Cu2 Ir3 Mn1 Pt2 (P4/mmm) was studied in DFT-r2SCAN, where its cell volume (8 atoms) equals 110.3 Å³.

Al1 Ge1 La1 Ru2 (I4mm) was studied in DFT-r2SCAN, where its unit cell volume equals 188.9 Å³ and its number of atoms in the cell equals 10.

PbSn2ZnS4 (Cm) was studied in DFT-PBEsol, where its unit cell volume equals 384.0 Å³, its number of formula units Z equals 2 and its volume per atom equals 24.00 Å³.

Within DFT-PBE, Sr2TiH6 (P-3m1) is found to have a unit-cell volume (9 atoms) of 110.4 Å³.

Within r2SCANh, Cs2 Ge3 Hf3 O16 W1 (Cm) is found to have a unit cell volume of 1112 Å³, a number of atoms in the cell of 50 and a volume per atom of 22.23 Å³.

ordered K0.8Li0.2F (R-3m) was studied in SevenNet-0 (machine-learned potential), where its unit-cell volume (hexagonal axes) equals 519.7 Å³ and its number of atoms in the cell equals 30.

Within DFT-PBEsol, Al4Zr2TiO12 (R-3) is found to have a conventional cell volume (hexagonal axes) of 573.5 Å³ and a number of formula units Z of 3.

Ag1 P3 Pt4 Sr2 (P-4m2) was studied in DFT-r2SCAN, where its unit cell volume (10 atoms) equals 187.6 Å³.

Within HSEsol, Cd1 Na2 S4 Sn1 (I-4) is found to have a cell volume (Z = 2) of 418.2 Å³.

Al1 Au2 Hf1 (Fm-3m) was studied in DFT-r2SCAN, where its conventional cell volume (16 atoms) equals 283.5 Å³.

Within PET-OMat-S (machine-learned potential), scheelite CaWO4 is found to have a unit cell volume of 325.7 Å³ and a number of atoms in the cell of 24.

Cd1 Eu2 In6 (P-3m1) was studied in DFT-r2SCAN, where its volume of the conventional unit cell equals 241.3 Å³ and its number of atoms in the cell equals 9.

Br1 Cl4 Cs2 I1 Te1 (I4mm) was studied in PBEsol+D3, where its cell volume V (18 atoms) equals 598.7 Å³.

Within DFT-PBE, rock-salt NbC (Fm-3m) is found to have a unit cell volume of 90.34 Å³, a number of atoms in the cell of 8 and a volume per atom of 11.29 Å³.

Within DFT-PBEsol, HgIn4As4Se (R3m) is found to have a conventional cell volume (hexagonal axes, Z = 3) of 850.1 Å³.

Bi2 Mg1 Rh2 (Pmmn) was studied in DFT-r2SCAN, where its cell volume V equals 206.8 Å³, its number of atoms in the cell equals 10 and its volume per atom equals 20.68 Å³.